Computed values

Ba2Au3InAl4 in P-4m2, No. 115
functional: r2SCAN
stiffness matrix element C11: 116 GPa
stiffness matrix element C12: 33.3 GPa
stiffness matrix element C13: 55.2 GPa
stiffness matrix element C33: 99.4 GPa
stiffness matrix element C44: 40.0 GPa
stiffness matrix element C66: 20.8 GPa

CaNi5Ge3 in P4/mbm
functional: r2SCAN
stiffness matrix element C13: 98.6 GPa
stiffness matrix element C33: 196 GPa
stiffness matrix element C44: 86.9 GPa
stiffness matrix element C66: 39.4 GPa

Cs2Tl2PtO6 in C2/m, No. 12
functional: r2SCAN
stiffness matrix element C46: 4.4 GPa

C15H11ClO in P-1, No. 2
functional: r2SCAN+rVV10
stiffness matrix element C24: -0.7 GPa
stiffness matrix element C25: 0.6 GPa
stiffness matrix element C26: -0.4 GPa
stiffness matrix element C34: 7.6 GPa
stiffness matrix element C35: 6.4 GPa
stiffness matrix element C36: 3.3 GPa

Sc8Ga2Sn in C2/m, No. 12
functional: r2SCAN
stiffness matrix element C11: 103 GPa
stiffness matrix element C12: 49.8 GPa
stiffness matrix element C13: 41.5 GPa
stiffness matrix element C22: 109 GPa
stiffness matrix element C23: 46.1 GPa
stiffness matrix element C33: 141 GPa

HfNb4In in Cmmm, No. 65
functional: r2SCAN
stiffness matrix element C11: 209 GPa
stiffness matrix element C12: 106 GPa
stiffness matrix element C13: 83.4 GPa
stiffness matrix element C22: 204 GPa
stiffness matrix element C23: 106 GPa
stiffness matrix element C33: 232 GPa

Y6BiO12 in R-3, No. 148
functional: r2SCAN
stiffness matrix element C15: 1.8 GPa

TmCu2Ge2 in I4/mmm, No. 139
functional: r2SCAN
stiffness matrix element C11: 190 GPa
stiffness matrix element C12: 66.7 GPa
stiffness matrix element C13: 80.1 GPa
stiffness matrix element C33: 198 GPa
stiffness matrix element C44: 68.7 GPa
stiffness matrix element C66: 50.0 GPa

Au2MnSn in P4/mmm, No. 123
functional: r2SCAN
stiffness matrix element C11: 115 GPa
stiffness matrix element C12: 92.6 GPa
stiffness matrix element C13: 96.8 GPa
stiffness matrix element C33: 104 GPa
stiffness matrix element C44: 32.4 GPa
stiffness matrix element C66: 27.5 GPa

Au6Ge2Sb in C2/m
functional: r2SCAN
stiffness matrix element C11: 118 GPa
stiffness matrix element C12: 105 GPa
stiffness matrix element C13: 83.0 GPa
stiffness matrix element C22: 116 GPa
stiffness matrix element C23: 77.1 GPa
stiffness matrix element C33: 166 GPa

Ag2F5 in C2/m
functional: r2SCAN
stiffness matrix element C46: 8.0 GPa

La2NiN in Cmcm
functional: r2SCAN
stiffness matrix element C44: 35.2 GPa
stiffness matrix element C55: 37.9 GPa
stiffness matrix element C66: 30.9 GPa

Ba3IrAu in P21/m
functional: r2SCAN
stiffness matrix element C11: 36.4 GPa
stiffness matrix element C12: 19.5 GPa
stiffness matrix element C13: 18.4 GPa
stiffness matrix element C22: 61.0 GPa
stiffness matrix element C23: 22.1 GPa
stiffness matrix element C33: 23.2 GPa

La2Ni2Ag3 in C2/m
functional: r2SCAN
stiffness matrix element C46: 2.0 GPa

BaLaON in Pca21, No. 29
functional: r2SCAN
stiffness matrix element C11: 98.6 GPa
stiffness matrix element C12: 79.4 GPa
stiffness matrix element C13: 61.2 GPa
stiffness matrix element C22: 95.6 GPa
stiffness matrix element C23: 58.7 GPa
stiffness matrix element C33: 58.1 GPa

Ca2Ru3O8 in C2/m, No. 12
functional: r2SCAN
stiffness matrix element C44: 45.7 GPa
stiffness matrix element C55: 50.0 GPa
stiffness matrix element C66: 29.7 GPa
stiffness matrix element C15: -1.4 GPa
stiffness matrix element C25: 1.9 GPa
stiffness matrix element C35: -6.2 GPa

Hf2TiNi4As4 in Pm, No. 6
functional: r2SCAN
stiffness matrix element C11: 229 GPa
stiffness matrix element C12: 103 GPa
stiffness matrix element C13: 95.0 GPa
stiffness matrix element C22: 235 GPa
stiffness matrix element C23: 109 GPa
stiffness matrix element C33: 277 GPa

beta-boron trioxide
functional: r2SCAN
stiffness matrix element C11: 494 GPa
stiffness matrix element C12: 40.3 GPa
stiffness matrix element C13: 48.6 GPa
stiffness matrix element C22: 328 GPa
stiffness matrix element C23: 41.7 GPa
stiffness matrix element C33: 515 GPa

V2Rh5Pt5 in C2/m, No. 12
functional: r2SCAN
stiffness matrix element C44: 179 GPa
stiffness matrix element C55: 161 GPa
stiffness matrix element C66: 169 GPa
stiffness matrix element C15: -4.9 GPa
stiffness matrix element C25: 3.1 GPa
stiffness matrix element C35: -9.3 GPa

Mg3Cr4(PO4)6 in P-1, No. 2
functional: r2SCAN+U
stiffness matrix element C45: -1.9 GPa
stiffness matrix element C46: -2.4 GPa
stiffness matrix element C56: 1.6 GPa

SrMgIn in P-62m, No. 189
functional: r2SCAN
stiffness matrix element C11: 49.9 GPa
stiffness matrix element C12: 18.3 GPa
stiffness matrix element C13: 31.3 GPa
stiffness matrix element C33: 38.7 GPa
stiffness matrix element C44: 32.5 GPa

Y4Co2Ga5 in P2/m, No. 10
functional: r2SCAN
stiffness matrix element C11: 126 GPa
stiffness matrix element C12: 62.5 GPa
stiffness matrix element C13: 47.3 GPa
stiffness matrix element C22: 78.7 GPa
stiffness matrix element C23: 66.4 GPa
stiffness matrix element C33: 125 GPa

C17H11ClO2 in P21, No. 4
functional: r2SCAN+rVV10
stiffness matrix element C46: 0.3 GPa

Nb2VRh in Ama2
functional: r2SCAN
stiffness matrix element C44: 137 GPa
stiffness matrix element C55: 73.8 GPa
stiffness matrix element C66: 74.1 GPa